According to r²SCAN+rVV10, Tl₂HgSn₃Cl₈ [R3m] has a calculated direct gap E_g^dir of 2.79 eV and a calculated band gap with SOC of 2.56 eV.
At the HSE06 with spin–orbit coupling level, CaTe₂ [I4/mcm] shows a S (undoped, 600 K) of -19 μV K⁻¹ and a S (undoped, 900 K) of -32 μV K⁻¹.
According to r²SCAN+U+rVV10, AgCoCl4 [P2/c] has an electron effective mass of 2.80 mₑ.
According to r2SCAN meta-GGA, Y₂FeRh₄B₄ [Fmmm] has a reflectance at a wavelength of 450 nm of 49 %, a reflectance at a wavelength of 550 nm of 56 %, a reflectance at a wavelength of 633 nm of 54 % and a reflectance at a wavelength of 650 nm of 54 %.
According to r2SCAN meta-GGA, NdOs₄B₄ [P4₂/n] has a density of states at the Fermi level of 0.71 per eV per atom.
According to HSE06 hybrid DFT, a substitutional Ni impurity at the Be site in clinobarylite (BaBe₂Si₂O₇) has a trap level E_t − E_v (3-/2-) of 7.32 eV and a trap depth E_c − E_t (3-/2-) of 0.31 eV.
At the r2SCAN meta-GGA level, Y₆Ag₂Ge [P6̄2m] shows an enthalpy of formation of -0.35 eV per atom.
According to r²SCAN+rVV10, Tl₂PdAs₂Se₆ [P3̄] has a n(Tl 6s) per atom summed over filled states of 1.9, an occupied Tl 6s band center relative to the valence band maximum of -4.71 eV, a n(Tl 6p) per atom summed over filled states of 1.0, a n(Pd 4d) per atom summed over filled states of 8.7, an occupied Pd 4d band center relative to the valence band maximum of -4.01 eV and a n(As 4s) per atom summed over filled states of 1.7.
According to DFT-LDA, LuCuO₂ [P6₃/mmc] has a calculated width of the largest electronic gap close to E_F of 2.428 eV and a calculated energy gap between occupied and unoccupied states of 2.428 eV.
According to r²SCAN+rVV10, a disordered solid solution of In₂Se₂.₈₈₉O₀.₁₁₁ [P6₁] has a ΔH_mix of 6.1 meV atom⁻¹, an interaction parameter of mixing Ω_mix of 0.284 eV per shared site, a density of 5.37 g/cc and a relative volume deviation from Vegard's law of -0.1 %.
According to r2SCAN meta-GGA, Sr₄N₂S [Cmcm] has an electron effective mass of 0.36 mₑ.
At the r2SCAN meta-GGA level, Ni₄Be₃Si [R3̄m] shows a worst-axis resistivity scaling figure of merit ρ_0 × λ of 8.43 ×10⁻¹⁶ Ω m².